Os3MgB4 (Cmcm)
functional: r²SCAN
E above hull: 0.0 meV atom⁻¹
atomization energy per atom: 6.61 eV/atom
total density of states (TDOS) at EF: 0.29 per eV per atom
unrenormalised electronic heat capacity coefficient: 5.36 mJ/(mol K²)
crystal density: 12.61 g/cc
heat of formation with spin-orbit effects included: -0.241 eV/atom

Nb2Ni (I4/mcm)
functional: r²SCAN
E above hull: 0.0 meV atom⁻¹
atomization energy per atom: 6.01 eV/atom
total density of states (TDOS) at EF: 1.18 per eV per atom
unrenormalised electronic heat capacity coefficient: 8.34 mJ/(mol K²)
crystal density: 8.69 g/cc

Y6SbAs2Se3 (C2/m)
functional: r2SCAN+rVV10
E above hull: 16 meV atom⁻¹
atomization energy per atom: 5.49 eV/atom
total density of states (TDOS) at EF: 0.34 per eV per atom
unrenormalised electronic heat capacity coefficient: 9.5 mJ/(mol K²)
crystal density: 5.78 g/cc
heat of formation with spin-orbit effects included: -1.903 eV/atom

ZnMg14Sc (P4/mmm)
functional: r²SCAN
E above hull: 62 meV atom⁻¹
atomization energy per atom: 1.83 eV/atom
total density of states (TDOS) at EF: 0.41 per eV per atom
unrenormalised electronic heat capacity coefficient: 15.5 mJ/(mol K²)
crystal density: 2.13 g/cc